{"compound": "KTl2InBr4", "space_group": "P2/m", "method": "r2SCAN+rVV10", "number of 3p electrons per potassium atom in filled states": 6.0, "centroid of the occupied K 3p PDOS (E_VBM = 0) [eV]": -13.48, "number of 6s electrons per thallium atom in filled states": 2.0, "centroid of the occupied Tl 6s PDOS (E_VBM = 0) [eV]": -4.56, "number of 6p electrons per thallium atom in filled states": 0.8, "number of 5s electrons per indium atom in filled states": 1.9}
{"compound": "Cs2RuO3", "space_group": "P-62c", "method": "r2SCAN+rVV10", "average on-site plus induced spin moment μs per Ru [Bohr magnetons]": 2}
{"compound": "(1 0 0)-oriented CaRhGeSi2 surface", "space_group": "I4mm", "system": "6.2 Å thick film", "method": "PBEsol", "remark": "doubtful", "electronic density of states near the Fermi level (within about 0.2 eV) [states/eV per atom]": 0.427}
{"compound": "InAs0.875Sb0.125/Al0.0625Ga0.9375Sb on GaSb(110)", "method": "HSE06 + spin-orbit coupling", "conduction-band edge of Al0.0625Ga0.9375Sb above that of InAs0.875Sb0.125 [eV]": 0.911, "valence-band edge of InAs0.875Sb0.125 above that of Al0.0625Ga0.9375Sb [eV]": -0.417, "theoretical band gap Eg of InAs0.875Sb0.125 [eV]": 0.147, "theoretical band gap Eg of Al0.0625Ga0.9375Sb [eV]": 0.640}
{"compound": "ZrNb3N4", "space_group": "Pm-3m", "method": "r2SCAN", "heat of formation [eV atom⁻¹]": -1.3}
{"compound": "Zr4AgIn", "space_group": "Cmmm", "method": "r2SCAN", "D(EF) [per eV per atom]": 0.96}
{"compound": "Ca3Ta2O8", "space_group": "C2/c", "method": "r2SCAN", "electron m* at 6° relative to [10−1] [m_0]": 3.8, "effective electron mass in the b direction [m_0]": 6.1, "effective mass of electrons in the [101] direction [m_0]": 7.7}
{"compound": "tetraphosphorus heptoxide (P4O7)", "space_group": "P21/c", "system": "(0 1 0) surface", "method": "r2SCAN+rVV10", "E_surf [J m-2]": 0.2}
{"compound": "K2NbSnO6", "space_group": "Fm-3m", "system": "Nb_Sn (q = 0) defect, 40-atom host supercell, chemical potentials taken from the elemental phases", "method": "HSE06", "remark": "doubtful: it includes the strain energy of another functional's geometry", "formation energy [eV]": -7.1}
{"compound": "CaCrP4O12", "space_group": "C2/c", "method": "HSE06", "theoretical direct band gap [eV]": 4.03}
{"compound": "TiCr2RuC2", "space_group": "P63/mmc", "method": "HSEsol", "remark": "doubtful: the cells may be in different spin or electronic states, so their differences needn't come from the stated change", "volume per atom [Å³/atom]": 10}
{"compound": "Ag4Au4In", "space_group": "I4/mmm", "method": "r2SCAN", "theoretical band-gap energy (incl. SOC) [eV]": 0.00}
{"compound": "YCu4Zn", "space_group": "F-43m", "method": "r2SCAN", "stiffness matrix element C11 [GPa]": 166, "stiffness matrix element C12 [GPa]": 93.2, "stiffness matrix element C44 [GPa]": 53.5}
{"compound": "Hg4Zn2Se3Te3", "space_group": "Pm", "method": "r2SCAN", "lattice parameter a [angstrom]": 7.613, "lattice parameter b [angstrom]": 4.379, "c lattice constant [angstrom]": 10.80}
{"compound": "ordered Mg0.5Cd0.5Se", "space_group": "P-4m2", "system": "temperature: 300", "method": "HSE06", "κL along c at 300 K (HSE06, phonon BTE) [W m⁻¹ K⁻¹]": 7.20}
{"compound": "CsPdPaTe3", "space_group": "P21/m", "method": "r2SCAN+rVV10", "Pa spin moment magnitude (with SOC) [Bohr magnetons]": 0.14, "total spin mag. moment incl. SO coupling [μB per formula unit]": 0.10}
{"compound": "Ag2CdSiO4", "space_group": "I-42m", "method": "r2SCAN", "lowest optical phonon frequency at Γ (imaginary shown as negative) [cm⁻¹]": 18.54}
{"compound": "GeSb4Se7", "space_group": "P-3m1", "method": "vdW-DF-cx", "volume per atom [Å³/atom]": 26}
{"compound": "Sr2FeH6", "space_group": "Fm-3m", "method": "GW (G0W0 from PBE)", "theoretical energy gap [eV]": 2.4}
{"compound": "InGaSnF6", "space_group": "P3m1", "system": "electrons", "method": "r2SCAN + spin-orbit coupling", "maximum power factor per unit relaxation time (PF/τ) for Seebeck magnitudes ≥ 100 μV/K at 300 K [×10¹⁰ W/(m K² s)]": 4.6, "maximum power factor per unit relaxation time (PF/τ) for Seebeck magnitudes ≥ 100 μV/K at 600 K [×10¹⁰ W/(m K² s)]": 19}
{"compound": "CH2O2·HF", "space_group": "Pnma", "method": "r2SCAN+rVV10", "electron effective mass along [100] [m_0]": 4.1, "effective electron mass in the b direction [m_0]": 9.1, "me* along c [m_0]": 11}
{"compound": "BaCo2Sn8", "space_group": "Cccm", "method": "r2SCAN", "heat of formation [eV atom⁻¹]": -0.2}
{"compound": "K2UZrO6", "space_group": "Fm-3m", "method": "r2SCAN", "stiffness matrix element C11 [GPa]": 316, "stiffness matrix element C12 [GPa]": 70.6, "stiffness matrix element C44 [GPa]": 63.5}
{"compound": "BaGd2Cl8", "space_group": "C2/m", "method": "r2SCAN+rVV10", "average QTAIM atomic volume of Ba [Å^3]": 26.4, "average QTAIM atomic volume of Gd [Å^3]": 15.8, "average QTAIM atomic volume of Cl [Å^3]": 26.8}